CuO6Sr2W(001) slab (#87), top layer O, then 2 Sr, from the bulk band edges by HSE06 → E_vac − E_CBM 1.60 eV
CdK2S4Sn (#121), +0.5% biaxial strain in the (110) plane by PBEsol (remark: without LO-TO splitting) → highest-frequency Γ mode without LO–TO splitting 345 cm^-1
BeSb2Sn (#122) by LDA → theoretical energy band gap 0.00 eV
Ba3Hf2MoO9 (#12) by r²SCAN+U → electron effective mass m* 0.85 m₀